compound  symmetry  functional  volume-normalized absorption cross section of a small nanosphere in water (400–700 nm) [μm²/μm³]  volume-normalized absorption cross section of a small nanosphere in water (700–1350 nm) [μm²/μm³]
Hf₄AlC₂  Cmcm  DFT (r2SCAN)  14  6.8